1. NbO(PO4) in P4/n, (001) surface: r²SCAN+rVV10 VBM depth below vacuum (semi-local functional) 9.39 eV, surface semilocal EA 5.51 eV
2. Te5O12F6(0001) in No. 147: r²SCAN+rVV10 VBM depth below vacuum (semi-local functional) 9.85 eV, surface semilocal EA 7.47 eV
3. LiAuF6 in R-3, (01-12) surface: r²SCAN+rVV10 VBM depth below vacuum (semi-local functional) 9.99 eV, surface semilocal EA 7.37 eV
4. TiSnO4(100) in No. 65: r²SCAN+rVV10 VBM depth below vacuum (semi-local functional) 7.49 eV, surface semilocal EA 5.27 eV
5. HgInGaS4(100) in No. 82: r²SCAN+rVV10 VBM depth below vacuum (semi-local functional) 7.01 eV, surface semilocal EA 5.24 eV
6. niobium oxide trifluoride (NbOF3) in No. 44, (010)-oriented surface: r²SCAN+rVV10 VBM depth below vacuum (semi-local functional) 9.99 eV, surface semilocal EA 5.77 eV
7. β-gallium sesquiselenide(010) in No. 9: r²SCAN+rVV10 VBM depth below vacuum (semi-local functional) 5.53 eV, surface semilocal EA 3.84 eV
8. Ba4ZnO2N2(110) in No. 139: r²SCAN+rVV10 VBM depth below vacuum (semi-local functional) 2.50 eV, surface semilocal EA 1.85 eV